Calculated properties

DFT (r2SCAN) predicts that Ti2Nb3Ni5 [P4/mmm] has a calculated band gap Eg of 0.00 eV.